Computed values

Compound; Functional; Remark; Valence band offset of BaMg₂As₂ with respect to TmOI [eV]; Conduction band offset of BaMg₂As₂ with respect to TmOI [eV]
BaMg₂As₂(0001)/TmOI(001) junction; r2SCAN+rVV10 with HSE06 band edges; 4f levels left out; 2.89; 0.454